Task: estimate the PBEsol result for Pd3V2 in Cmcm, No. 63.
Answer: unit cell volume 276.9 Å³, number of formula units Z 4 and volume per atom 13.84 Å³

Task: estimate the r2SCAN result for Cu2Dy2NiSi5 in P4mm, No. 99.
Answer: unit cell volume 155.9 Å³ and number of formula units Z 1

Task: estimate the rev-vdW-DF2 result for GeMoS4 in Imma, No. 74.
Answer: unit cell volume 481.6 Å³ and number of atoms in the cell 24

Q: What does PBE give for zinc blende FeN?
A: The unit cell volume is 76.89 Å³, the number of atoms in the cell is 8 and the volume per atom is 9.611 Å³.

Task: estimate the r2SCAN result for CuPS3 in C2/m.
Answer: unit cell volume (20 atoms) 429.4 Å³

Q: What does PET-MAD-S 1.6 (machine-learned potential) give for InAl3N4 in Cm?
A: The unit cell volume is 185.9 Å³ and the number of formula units Z is 2.

Q: What does PBE give for Al2BrP in P4/mmm, No. 123?
A: The unit cell volume (Z = 1) is 75.78 Å³.

Task: estimate the HSE06 result for CdCu2SiTe4 in Ama2, No. 40.
Answer: unit cell volume 909.8 Å³ and number of formula units Z 4